{"compound": "C16H28N10NiO10", "space_group": "P-1", "method": "r2SCAN+rVV10", "unit cell volume (65 atoms) [Å³]": 567.5}
{"compound": "Cd4 Se5 Sn1", "space_group": "I4/mmm, no. 139", "method": "HSE06 hybrid DFT", "unit cell volume (20 atoms) [Å³]": 475.4, "volume per atom [Å³]": 23.77}